{"compound": "tetragonal CuHg2AlTe4", "space_group": "I-4", "method": "DFT (r2SCAN)", "unit-cell volume (16 atoms) [Å³]": 497.9}
{"compound": "orthorhombic Ni2CuAl4", "space_group": "Amm2", "method": "PET-OMat-S (machine-learned potential)", "unit-cell volume (14 atoms) [Å³]": 187.1, "volume per atom [Å³]": 13.36}
{"compound": "trigonal GaAlN2", "space_group": "P3m1", "method": "PET-MAD-S 1.6 (machine-learned potential)", "unit-cell volume [Å³]": 43.62, "number of formula units Z": 1, "volume per atom [Å³]": 10.90}
{"compound": "monoclinic AgAlSiS4", "space_group": "Pc", "method": "DFT (r2SCAN)", "unit-cell volume [Å³]": 299.2, "number of atoms in the cell": 14}
{"compound": "tetragonal BeZn4Te5", "space_group": "I-4m2", "method": "PET-MAD-S 1.6 (machine-learned potential)", "unit-cell volume (Z = 2) [Å³]": 546.4}
{"compound": "SrRu2Ge3", "space_group": "Cmcm", "method": "DFT (r2SCAN)", "unit-cell volume [Å³]": 443.0, "number of formula units Z": 4, "volume per atom [Å³]": 18.46}
{"compound": "Hg4ZnSe2Te3", "space_group": "Imm2", "method": "HSEsol", "unit-cell volume [Å³]": 606.4, "number of formula units Z": 2}
{"compound": "EuGe2-type CaSi2", "space_group": "P-3m1", "method": "DFT (PBE)", "unit-cell volume (3 atoms) [Å³]": 64.67, "volume per atom [Å³]": 21.56}
{"compound": "monoclinic Sc2SbTe3", "space_group": "Cm", "method": "r²SCAN+rVV10", "unit-cell volume [Å³]": 4288, "number of formula units Z": 24, "volume per atom [Å³]": 29.78}
{"compound": "tetragonal CoRh4Zn2Sn", "space_group": "P4/mmm", "method": "DFT (r2SCAN)", "unit-cell volume (8 atoms) [Å³]": 112.0}
{"compound": "monoclinic Ba2Ca2IBr7", "space_group": "Cm", "method": "HSE06+D3(BJ)", "unit-cell volume [Å³]": 881.2, "number of atoms in the cell": 24}
{"compound": "Ta4Rh3", "space_group": "P6/mmm", "method": "DFT (r2SCAN)", "unit-cell volume [Å³]": 113.1, "number of formula units Z": 1}
{"compound": "tetragonal Ta8Co", "space_group": "I4/mmm", "method": "DFT (r2SCAN)", "unit-cell volume [Å³]": 307.9, "number of formula units Z": 2, "volume per atom [Å³]": 17.11}
{"compound": "cubic TaAlCo4", "space_group": "F-43m", "method": "MACE-MPA-0 (machine-learned potential)", "unit-cell volume [Å³]": 291.3, "number of formula units Z": 4}
{"compound": "tetragonal GePb3", "space_group": "P-4m2", "method": "DFT (PBE)", "unit-cell volume (4 atoms) [Å³]": 154.1}
{"compound": "scheelite-type CaMoO4", "space_group": "I41/a", "method": "MACE-MPA-0 (machine-learned potential)", "unit-cell volume [Å³]": 330.9, "number of atoms in the cell": 24}
{"compound": "monoclinic Hg3Zn3Se3STe2", "space_group": "Cm", "method": "DFT (PBEsol)", "unit-cell volume [Å³]": 643.6, "number of formula units Z": 2}
{"compound": "cubic Ag2O", "space_group": "Pn-3m", "method": "DFT (PBE)", "unit-cell volume (Z = 2) [Å³]": 112.1}
{"compound": "Fr3Ca2Cl7", "space_group": "I4/mmm", "method": "r²SCAN+rVV10", "unit-cell volume [Å³]": 813.4, "number of atoms in the cell": 24}
{"compound": "Li2BaSnO4", "space_group": "I-42m", "method": "hybrid DFT (HSE06)", "unit-cell volume (16 atoms) [Å³]": 223.8, "volume per atom [Å³]": 13.99}
{"compound": "cubic TaV3", "space_group": "Fm-3m", "method": "DFT (PBE)", "unit-cell volume (16 atoms) [Å³]": 235.8}
{"compound": "tetragonal V3CrNi12", "space_group": "P4/mmm", "method": "DFT (r2SCAN)", "unit-cell volume (Z = 1) [Å³]": 175.8, "volume per atom [Å³]": 10.99}
{"compound": "monoclinic Lu2TaPO8", "space_group": "Cm", "method": "DFT (PBE)", "unit-cell volume [Å³]": 278.6, "number of formula units Z": 2}
{"compound": "orthorhombic GeAsSe", "space_group": "Pnna", "method": "r²SCAN+D3(BJ)", "unit-cell volume (24 atoms) [Å³]": 616.4, "volume per atom [Å³]": 25.68}